With r2SCAN, we obtain for Ge2 Pd2 Pt1 Si1 Ti3 in Amm2, no. 38 a unit cell volume of 274.9 Å³ and a number of formula units Z of 2.
With PBEsol, we obtain for intermetallic AuSnBi in F-43m, no. 216 a unit cell volume of 318.1 Å³ and a number of formula units Z of 4.